{"compound": "α-UNa2O4", "method": "DFT (r2SCAN)", "net moment [μB/formula unit]": 0.00}
{"compound": "CuNiCr2", "space_group": "P4/mmm", "method": "DFT (r2SCAN)", "net moment [μB/formula unit]": 0.00}
{"compound": "MnCo2Zn", "space_group": "Fm-3m", "method": "DFT (LDA)", "remark": "other calculations of this phase find no net moment", "net moment [μB/formula unit]": 3.19}
{"compound": "CrBSe3", "space_group": "P63/m", "method": "DFT (PBE)", "net moment [μB/formula unit]": 0.00}
{"compound": "LaYB2O6", "space_group": "P21/c", "method": "DFT (r2SCAN)", "net moment [μB/formula unit]": 0.00}
{"compound": "Nb4TiBaO13", "space_group": "Cmcm", "method": "r2SCANh", "net moment [μB/formula unit]": 0.00}
{"compound": "Ga4As2O9", "space_group": "Pbam", "method": "r2SCAN+rVV10", "net moment [μB/formula unit]": 0.00}
{"compound": "MnZnCl2Br2", "space_group": "C2/m", "method": "rVV10", "remark": "another spin order may be lower", "net moment [μB/formula unit]": 5.00}
{"compound": "Os2NpSi2", "space_group": "I4/mmm", "method": "LDA (VWN)", "net moment [μB/formula unit]": 3.22}
{"compound": "T-TaYO4", "method": "DFT (r2SCAN)", "net moment [μB/formula unit]": 0.00}
{"compound": "ZnCo2Mo", "space_group": "Fm-3m", "method": "DFT (r2SCAN)", "net moment [μB/formula unit]": 2.02}
{"compound": "ZrNp3Rb3S8", "space_group": "R-3m", "method": "r2SCAN+rVV10", "net moment [μB/formula unit]": 12.0}
{"compound": "ScAl7O12", "space_group": "R3", "method": "DFT (r2SCAN)", "net moment [μB/formula unit]": 0.00}
{"compound": "Al5V2C5", "space_group": "P63/mmc", "method": "DFT (r2SCAN)", "net moment [μB/formula unit]": 0.00}
{"compound": "Sc2Mg2Cd3Zn", "space_group": "P-4m2", "method": "DFT (r2SCAN)", "net moment [μB/formula unit]": 0.00}
{"compound": "ScRbO2", "space_group": "R-3m", "method": "r2SCAN+U", "net moment [μB/formula unit]": 0.00}